Calculated properties

DFT (PBEsol) gives body-centered cubic Ta a largest normal-mode wavenumber at the simulation cell's Brillouin-zone center of 168.7 cm⁻¹, a Poisson's ratio (Hill) of 0.353, a polycrystalline P-wave velocity of 4.207 km s⁻¹, a transverse wave speed c_T in a polycrystalline solid of 2.007 km s⁻¹ and a Debye temperature Θ_D from the average sound velocity of 258.0 K. As measured, it has a Poisson's ratio of 0.35 (annealed), a longitudinal speed of sound of 4.1 km/s (polycrystal, 293 K), a transverse speed of sound of 2 km/s (293 K) and a Debye temperature of 245 K (bcc, 298 K). DFT (PBEsol) gives Al4Sb3P (P-43m) a largest normal-mode wavenumber at the simulation cell's Brillouin-zone center of 362.9 cm⁻¹ and an enthalpy of mixing ΔH_mix from the F-43m end members AlP and AlSb of 47.25 meV/atom. DFT (PBEsol) predicts that H1 Na1 (Fm-3m) has a largest normal-mode wavenumber at the simulation cell's Brillouin-zone center of 840.3 cm⁻¹, a Poisson's ratio (Hill) of 0.170, a polycrystalline P-wave velocity of 5.946 km s⁻¹, a transverse wave speed c_T in a polycrystalline solid of 3.750 km s⁻¹ and a Debye temperature Θ_D from the average sound velocity of 512.9 K. DFT (PBEsol) gives C4 Nb1 Ta3 (Pm-3m) a largest normal-mode wavenumber at the simulation cell's Brillouin-zone center of 618.6 cm⁻¹ and an enthalpy of mixing ΔH_mix from the Fm-3m end members TaC and NbC of -2.524 meV/atom. PET-OMAD-S (machine-learned potential) predicts that Li4 N1 P3 Zn4 (P-43m) has a largest normal-mode wavenumber at the simulation cell's Brillouin-zone center of 425.6 cm⁻¹. PET-OMat-S (machine-learned potential) gives In1 S4 Tl3 (I422) a largest normal-mode wavenumber at the simulation cell's Brillouin-zone center of 280.4 cm⁻¹. DFT-LDA predicts that Sr4Cl7F (P-43m) has a largest normal-mode wavenumber at the simulation cell's Brillouin-zone center of 229.1 cm⁻¹. DFT (PBEsol) gives Li1 Zn3 (P63/mmc) a largest normal-mode wavenumber at the simulation cell's Brillouin-zone center of 398.7 cm⁻¹.